C₁₀H₁₀O₄Se₂ (space group P1̄), in the C₁₀H₁₀O₄S₂ lattice / HSE06+D3 / computed smallest direct gap: 3.936 eV / hole mass (harmonic mean over directions): 1.282 m_e
Li₂HfZr₃N₆ (space group Cm) / TM / computed smallest direct gap: 1.957 eV
Hg₂Zn₃S₂Te₃ (space group Imm2), uniaxial strain ∥ [100]: +2%, transverse dimensions constant / HSE12+SOC / computed smallest direct gap: 0.821 eV / energy relative to the unstrained cell: 2.983 meV/atom / uniaxial stress, positive in tension: 1.726 GPa
Bi2Sb2SSeTe4 (space group Cm), -1% uniaxial strain along [001] / DD-r2SCANH / computed smallest direct gap: 0.757 eV
AlB3As4 (space group R3m), at 10 GPa / HSE12 (remark: doubtful) / computed smallest direct gap: 2.096 eV
C₄HN₅ (space group P2₁/c) / HSE06+D3(BJ) / computed smallest direct gap: 5.170 eV
Mg₂In₃AlO₈ (space group R3̄m), in the Cd₂In₃AlO₈ lattice / hybrid DFT (HSE06) / computed smallest direct gap: 3.285 eV
TaMo3ReS10 (space group Cm) / HSE12s / computed smallest direct gap: 0.923 eV / hole mass (harmonic mean over directions): 1.213 m_e